First-principles data

formula	space group	theory	isochoric heat capacity (50 K) [J/(mol K)]	isochoric heat capacity (100 K) [J/(mol K)]	isochoric heat capacity (200 K) [J/(mol K)]	isochoric heat capacity (298 K) [J/(mol K)]	isochoric heat capacity (600 K) [J/(mol K)]	isochoric heat capacity (1000 K) [J/(mol K)]
Ta$_{5}$As$_{4}$	No. 87	DFT-r2SCAN	58.5	143.1	198.0	211.5	221.4	223.2
Cu$_{2}$CrTe$_{4}$	No. 121	r2SCAN+rVV10	79.1	127.4	158.9	167.3	172.9	173.6
Cs$_{2}$Sr$_{2}$BiSb	No. 99	r2SCAN+rVV10	103.8	134.4	145.2	147.6	149.4	149.4
Sn(SO$_{3}$)$_{2}$	No. 14	DFT-r2SCAN	31.5	71.1	122.4	153.9	198.0	214.2